Simulation summary

MnCoP (Pnma, No. 62) was studied in PBE with spin-orbit coupling in second variation, where its MAE per unit volume K (PBE) equals 0.25 MJ/m³, its MCA energy per magnetic site calculated with the PBE functional equals 0.053 meV and its μ_orb(PBE) of the highest-moment atom equals 0.016 μ_B.